DFT results

[rVV10] NbMo2Se2Te4 in P3m1: unit cell volume = 232.9 Å³, number of atoms in the cell = 9